DFT results

We ran r2SCAN+U on FeNb2O6 in Pbcn and found that its net magnetic moment is 0.0 μB per atom.
When neutral antisite silicon on the gallium sublattice (Si_Ga) in vanadium gallium silicide V5Ga2Si in Fmmm (32-atom simulation cell) is calculated with r2SCAN, the density of states within about 0.4 eV of the Fermi level is 0.536 states/eV per atom.
When the nickel iridium sulfide Ni2Ir2S5 in C2/c is calculated with r2SCAN+rVV10, the net magnetic moment is 0.0 μB per atom.
When AgCuHgPbTe4 in I-4 is calculated with rev-vdW-DF2 (remark: doubtful: it includes the strain energy of another functional's geometry), the formation energy is 0.0 eV per atom.
We ran r2SCAN on Na_i migration in wurtzite aluminum nitride (+1 charge state) (remark: r2SCAN's barrier changed by +0.40 eV from the smaller supercell to the larger, so it may not be converged in the cell's size; this method missed its lab check) and found that its migration barrier (within the (0 0 1) plane) is 1.40 eV.
When tetragonal Hf2Si (211)/orthorhombic YGe3 (001) is calculated with r2SCAN+rVV10, the work of separation is 2.72 J/m², the shortest distance across is 2.35 Å and the contact potential is 0.12 eV.
We ran r2SCAN+rVV10 on rhombohedral Bi (0001)/cubic CeO2 (111) (remark: this method failed a lab check: work of separation) and found that its work of separation is 0.40 J/m².
When the sodium silver bromide Na2AgBr3 in Immm is calculated with r2SCAN+rVV10, the mean Bader basin volume (Na) is 9.3 Å³, the mean Bader basin volume (Ag) is 20.4 Å³ and the mean Bader basin volume (Br) is 36.7 Å³.
We ran derived from AMSET without the carriers' screening of phonons (r2SCAN's bands fitted to HSE06's, with spin-orbit coupling), and from the phonons' Boltzmann equation (r2SCAN+rVV10) on the silver mercury aluminum telluride AgHg2AlTe4 in I-42m and found that its peak figure of merit with holes at 300 K for the calculated lattice is 0.296.
We ran r2SCAN on Sr5Ti2N6 in P-1 and found that its energy above hull is 0.0 meV/atom, its cohesive energy is 4.92 eV/atom and its density is 4.50 g/cm³.
When Cd(SH)Cl in Pmn2_1 is calculated with r2SCAN, the energy above hull is 0.0 meV/atom, the cohesive energy is 2.71 eV/atom and the density is 3.81 g/cm³.
When the Pd-Co-In compound PdCoIn4 in P4/mmm is calculated with r2SCAN, the bulk modulus is 94 GPa.
When the copper palladium chloride CuPdCl4 in P-1 is calculated with r2SCAN+rVV10, the formation energy is -0.7 eV per atom.
When Rb2MnSe2 in Ibam (at 300 K) is calculated with r2SCAN+rVV10, the frequency below which heat is carried in 100 nm grains (50%) is 36 cm-1 and the frequency below which heat is carried in 100 nm grains (90%) is 94 cm-1.
We ran r2SCAN with HSE06 band edges on interstitial cesium (Cs_i) in CsTaB2O6 in Pmn2_1 (at the chemical potential limit most favorable to the defect) (remark: further charges may be stable) and found that its formation energy with Fermi level in mid gap is 0.31 eV.
We ran r2SCAN on the Mg-Hg-Pb compound Mg6HgPb2 in P-62m and found that its nearest neighbours (Mg–Hg) is 2.80 Å and its nearest neighbours (Mg–Pb) is 2.99 Å.